Ca2IrZn6 in P-3m1, 193Ir Mössbauer spectrum / r²SCAN / isomer shift (IS) at the Ir site relative to Ir metal: 0.14 mm/s
monoclinic Y<sub>2</sub>TiIr<sub>2</sub> in C2/c, monoclinic, recoil-free γ-ray resonance absorption by iridium-193 / r²SCAN / isomer shift (IS) at the Ir site relative to Ir metal: 2.25 mm/s
orthorhombic MgIr<sub>2</sub>Si in Cmcm, orthorhombic, recoil-free γ-ray resonance absorption by iridium-193 / r²SCAN / isomer shift (IS) at the Ir site relative to Ir metal: -0.52 mm/s
Ti2MnIr in P4/mmm, 193Ir Mössbauer spectrum / r²SCAN / isomer shift (IS) at the Ir site relative to Ir metal: 1.96 mm/s
IrPt4 in R-3m, 193Ir Mössbauer spectrum / r²SCAN / isomer shift (IS) at the Ir site relative to Ir metal: -0.33 mm/s
orthorhombic IrCuZn<sub>4</sub> in Cmcm, orthorhombic, recoil-free γ-ray resonance absorption by iridium-193 / r²SCAN / isomer shift (IS) at the Ir site relative to Ir metal: -1.05 mm/s
Eu2Ir2O7 in Fd-3m, 193Ir Mössbauer spectrum / r²SCAN / isomer shift (IS) at the Ir site relative to Ir metal: -0.95 mm/s
rhombohedral La<sub>2</sub>Ir<sub>3</sub>Ge in R-3m, rhombohedral, recoil-free γ-ray resonance absorption by iridium-193 / r²SCAN / isomer shift (IS) at the Ir site relative to Ir metal: 0.39 mm/s